Simulation summary

We ran r2SCAN meta-GGA on rhombohedral NiTaSi (space group R3̄m) and found that its conventional cell volume (hexagonal axes) is 270.2 Å³ and its number of formula units Z is 6.
When cubic In₃AlN₄ (space group P4̄3m) is calculated with PET-OMat-S+D3(BJ) (machine-learned potential), the cell volume V is 113.8 Å³, the number of formula units Z is 1 and the volume per atom is 14.23 Å³.
We ran r2SCAN meta-GGA on Zn2SSe (space group P-4m2) and found that its unit cell volume is 84.33 Å³, its number of formula units Z is 1 and its volume per atom is 21.08 Å³.
We ran r2SCAN meta-GGA on rock-salt InSe (space group Fm-3m) and found that its unit-cell volume is 200.4 Å³, its number of formula units Z is 4 and its volume per atom is 25.05 Å³.
We ran LAK on cubic FeSi (space group Pm3̄m) and found that its volume of the unit cell (Z = 1) is 20.67 Å³.
We ran PBEsol+U on cubic TiZnCl₆ (space group Fm3̄m) and found that its cell volume V (Z = 4) is 834.4 Å³.
We ran r2SCAN+rVV10 on monoclinic VIn₂AsSe₆ (space group P2₁/m) and found that its volume of the unit cell (80 atoms) is 1987 Å³ and its volume per atom is 24.84 Å³.
We ran r2SCAN meta-GGA on K2Zn2STe2 (space group C2/m) and found that its volume of the unit cell is 416.7 Å³, its number of atoms in the cell is 14 and its volume per atom is 29.77 Å³.
We ran PET-MAD-S 1.6 (machine-learned potential) on trigonal Ga₂ZnRh₂Mg (space group P3̄m1) and found that its unit cell volume is 85.82 Å³ and its number of atoms in the cell is 6.
When monoclinic HfLu₂O₅ (space group C2/c) is calculated with SevenNet-l3i5 (machine-learned potential), the conventional cell volume is 438.0 Å³, the number of atoms in the cell is 32 and the volume per atom is 13.69 Å³.
We ran MACE-MPA-0 (machine-learned potential) on B2 RuV (space group Pm3̄m) and found that its volume of the unit cell (Z = 1) is 27.13 Å³ and its volume per atom is 13.56 Å³.
When SiP2O7 (space group Pa-3) is calculated with AM05, the conventional cell volume (Z = 4) is 457.6 Å³ and the volume per atom is 11.44 Å³.
We ran rVV10 on InGeS3 (space group C2/m) and found that its volume of the unit cell is 469.7 Å³, its number of atoms in the cell is 20 and its volume per atom is 23.49 Å³.
When monoclinic Pb₂BaCs₂Te₄ (space group C2/m) is calculated with HSE06 hybrid DFT, the unit cell volume is 813.6 Å³ and the number of atoms in the cell is 18.
When rhombohedral AlMg (space group R3̄m) is calculated with MEAM (force field), the conventional cell volume (hexagonal axes, Z = 3) is 119.3 Å³.
When tetragonal Tm₄GeSe₃ (space group I4/mmm) is calculated with r2SCAN+rVV10, the cell volume (16 atoms) is 363.0 Å³ and the volume per atom is 22.69 Å³.
When orthorhombic Zr₂SiGeO₈ (space group Imm2) is calculated with LAK, the volume of the unit cell is 261.7 Å³, the number of formula units Z is 2 and the volume per atom is 10.90 Å³.
We ran HSE06 hybrid DFT on tetragonal CdNa₂SiSe₄ (space group I4̄2m) and found that its cell volume (Z = 2) is 450.2 Å³ and its volume per atom is 28.14 Å³.
We ran OFR2 on rhombohedral Hg₃MgS₂Te₂ (space group R3m) and found that its unit cell volume (hexagonal axes, 24 atoms) is 711.1 Å³ and its volume per atom is 29.63 Å³.
We ran r2SCAN+rVV10 on orthorhombic Bi₂Ba₂O₅ (space group Pbam) and found that its unit cell volume is 320.2 Å³ and its number of atoms in the cell is 18.
When monoclinic RuTiO₄ (space group P2₁/c) is calculated with DFT (PBEsol), the unit cell volume (12 atoms) is 113.9 Å³.
When YAgOS (space group R-3m) is calculated with DFT (PBEsol), the conventional cell volume (hexagonal axes, 24 atoms) is 403.4 Å³.
When monoclinic Sb₂XeF₁₂ (space group P2₁) is calculated with r2SCAN+rVV10, the unit cell volume is 491.7 Å³, the number of formula units Z is 2 and the volume per atom is 16.39 Å³.
We ran optPBE-vdW on rhombohedral Hf₂TaC₂ (space group R3̄m) and found that its unit cell volume (hexagonal axes, Z = 3) is 214.1 Å³.